Simulation summary

r²SCAN predicts that A15 W3Si in Pm-3n has an rms electron speed at EF of 0.74 ×10⁶ m/s, an ω_log of 18 meV, a root-mean-square phonon energy ħω_2 weighted by electron–phonon coupling of 21 meV, a λ⟨ω²⟩ of 200 meV², a phonon energy at which the cumulative electron-phonon coupling λ(ω) reaches half its total of 17 meV and a maximum phonon energy of 41 meV.